Simulation summary

Task: estimate the r²SCAN result for LiLa2PtO6 (lithium lanthanum platinum oxide) in P21/c.
Answer: total spin moment 1.0 μB per formula unit

Q: What does r²SCAN+rVV10 give for CuZr16Br31 in R3m?
A: The magnetic moment per formula unit is 0.00 μB.

Q: What does LDA give for Mn3PtAs (manganese platinum arsenide) in P-4m2?
A: The magnetic moment per formula unit is 0.00 μB.

Q: What does HSE06+D3 give for Pb16O15Te in Cm?
A: The net magnetic moment is 0.00 μB/formula unit.

Q: What does r²SCAN give for BaZrN2 (barium zirconium nitride) in Pna21?
A: The magnetic moment per formula unit is 0.00 μB.

Q: What does PBE+U give for Rb2NiV2O7 (rubidium nickel vanadium oxide) in P21212 (remark: another spin order may be lower)?
A: The magnetic moment is 2.00 μB per formula unit.

Task: estimate the r²SCAN result for Mg15SnTe16 (magnesium tin telluride) in I-43m.
Answer: total magnetic moment 0.00 μB/formula unit

Task: estimate the r²SCAN-L result for L12 ThRh3.
Answer: net moment per formula unit 0.00 μB